crystal  space group  functional  N(EF) [per eV per atom]
Dy2Al3Si2  C2/m  r²SCAN  0.27
rock-salt YAs  Fm-3m  r²SCAN  0.076
tetragonal BaCuZnSi2  I-4m2  r²SCAN  0.31
hexagonal PdPtSn  P63/mmc  r²SCAN  0.42
tetragonal Y4Al  I4/m  r²SCAN  0.76
hexagonal CaY2Zn6  P6/mmm  r²SCAN  0.57
trigonal SrLaTe2  P-3m1  r²SCAN+rVV10  0.39
TcOCl2  C2/m  r²SCAN+rVV10  0.39